{"formula": "orthorhombic BrIS2Sc2", "sg": "Pmm2, No. 25", "xc": "r2SCAN+rVV10", "layer thickness d (between outermost atomic centres) [Å]": 6.05, "interlayer d-spacing of the bulk [Å]": 8.45, "closest interlayer contact distance [Å]": 4.01}
{"formula": "triclinic Au2F8Ru", "sg": "P-1, No. 2", "xc": "r2SCAN+rVV10", "layer thickness d (between outermost atomic centres) [Å]": 2.50, "interlayer d-spacing of the bulk [Å]": 3.81, "closest interlayer contact distance [Å]": 2.61}
{"formula": "orthorhombic C4H4CuN3O3", "sg": "Pnma, No. 62", "xc": "r2SCAN+rVV10", "layer thickness d (between outermost atomic centres) [Å]": 5.49, "interlayer d-spacing of the bulk [Å]": 5.70, "closest interlayer contact distance [Å]": 2.59}